Within PBEsol, Sb$_{2}$Ga$_{2}$S$_{5}$Se (space group C2) is found to have a unit cell volume of 485.9 Å³ and a number of formula units Z of 2.

LiSr$_{2}$MgZnGaN$_{4}$ (space group P2$_{1}$) was studied in HSEsol, where its unit cell volume equals 262.2 Å³, its number of atoms in the cell equals 20 and its volume per atom equals 13.11 Å³.